Simulation summary

elpasolite Cs2NaPuCl6 was studied in r²SCAN+U, where its unit-cell volume equals 1296 Å³ and its number of atoms in the cell equals 40.

Within PET-OMat-S (machine-learned potential), rhombohedral ScBi2TiO6 in #146 is found to have a conventional cell volume (hexagonal axes, Z = 3) of 398.4 Å³.

Within r²SCAN+rVV10, Rb3In2As2 in Immm is found to have a unit-cell volume (Z = 2) of 501.1 Å³.

Within PBEsol, Be2Si2BiSb3 in C2 is found to have a cell volume V of 396.0 Å³ and a number of formula units Z of 2.

monoclinic BiGaO3 in #8 was studied in r²SCANh+SOC, where its cell volume V (Z = 2) equals 129.9 Å³.

Ba2Fe3IrAs4 in P2 was studied in r2SCAN, where its volume of the unit cell (10 atoms) equals 212.3 Å³.

Within r2SCAN, orthorhombic Sm3Co6Sn5 in #71 is found to have a cell volume V of 534.8 Å³, a number of formula units Z of 2 and a volume per atom of 19.10 Å³.

monoclinic VO(OH)2 in #15 was studied in r2SCAN, where its volume of the unit cell equals 203.3 Å³ and its number of atoms in the cell equals 24.

Within HSE06, CsAg2Br3 in Immm is found to have a cell volume V (Z = 2) of 399.3 Å³ and a volume per atom of 33.27 Å³.

tetragonal ScPt2Ga in #123 was studied in PBEsol, where its unit cell volume equals 63.82 Å³ and its number of formula units Z equals 1.

Within PBEsol, rhombohedral B13C2 is found to have a cell volume V (hexagonal axes, Z = 3) of 331.5 Å³ and a volume per atom of 7.367 Å³.

orthorhombic Mg5Cu3Al in #21 was studied in r2SCAN, where its unit cell volume (Z = 4) equals 613.4 Å³ and its volume per atom equals 17.04 Å³.

Within revPBE+D3, alpha-TiAu is found to have a unit cell volume (Z = 2) of 64.40 Å³.

trigonal V2Ru3Si in #164 was studied in r2SCAN, where its cell volume V (6 atoms) equals 77.88 Å³.

Within HSE06+D3, trigonal MgGa2S4 in #164 is found to have a cell volume V (Z = 1) of 140.0 Å³.

Within SCAN, cubic RhIn2 in #225 is found to have a unit cell volume (12 atoms) of 249.4 Å³ and a volume per atom of 20.79 Å³.

Within HSE06, orthorhombic Zr2Ga3 in #63 is found to have a cell volume V of 367.3 Å³ and a number of formula units Z of 4.

Within HSEsol, cubic Co3ZnC in #221 (remark: doubtful) is found to have a volume of the unit cell of 50.55 Å³ and a number of formula units Z of 1.

Within rMS-RPBEl, Ca2Ir3Sn in R-3m is found to have a cell volume (hexagonal axes) of 346.8 Å³ and a number of formula units Z of 3.

Within r2SCAN, tetragonal ZrSiS in #129 is found to have a unit cell volume of 102.6 Å³, a number of formula units Z of 2 and a volume per atom of 17.10 Å³.

monoclinic Mg2Bi3As in #5 was studied in HSE06, where its conventional cell volume equals 368.9 Å³ and its number of atoms in the cell equals 12.

monoclinic KC4Bi2Se in #10 was studied in r²SCAN+rVV10, where its conventional cell volume (16 atoms) equals 340.0 Å³.

Y6Mg5In in Cmmm was studied in r2SCAN, where its unit cell volume (24 atoms) equals 657.8 Å³.

rhombohedral Zr2CN in #166 was studied in PET-MAD-S 1.6 (machine-learned potential), where its volume of the conventional unit cell (hexagonal axes, Z = 3) equals 151.1 Å³.

Within HSE06, rhombohedral Ca2Rh3Li in #166 is found to have a unit cell volume (hexagonal axes) of 324.3 Å³ and a number of atoms in the cell of 18.

tetragonal Ni5SnP in #123 was studied in HSE06, where its volume of the conventional unit cell equals 84.43 Å³, its number of atoms in the cell equals 7 and its volume per atom equals 12.06 Å³.

orthorhombic Ti4Mn2Rh4Au2AlGa3 in #42 was studied in HSE06, where its unit cell volume equals 902.9 Å³, its number of atoms in the cell equals 64 and its volume per atom equals 14.11 Å³.

orthorhombic Fr2MgTe2 in #72 was studied in r²SCAN+rVV10, where its unit cell volume (20 atoms) equals 917.2 Å³ and its volume per atom equals 45.86 Å³.

cubic Mg3Lu in #225 was studied in r2SCAN, where its unit-cell volume equals 377.9 Å³ and its number of atoms in the cell equals 16.

Within LDA, alpha-GeSe in #62 is found to have a volume of the conventional unit cell (8 atoms) of 170.8 Å³.

Within rev-vdW-DF2, AuAlS2 in R-3m is found to have a unit cell volume (hexagonal axes) of 232.7 Å³ and a number of formula units Z of 3.

tetragonal Fe4HfN5 in #82 was studied in r2SCAN, where its cell volume V (Z = 2) equals 234.6 Å³ and its volume per atom equals 11.73 Å³.